DFT results

[DFT (r2SCAN)] Mg₃Ni in P4₂/mnm: unscreened free-electron (Drude) plasma energy = 4.18 eV, lowest bare plasma energy over all polarisations = 3.84 eV, lowest plasmon energy = 11.19 eV, quasi-static Q_LSPR (−ε_1/ε_2) at 633 nm = 0.22, solar absorptivity of the opaque material = 33 %, T_lum (film thickness 10 nm) = 23 %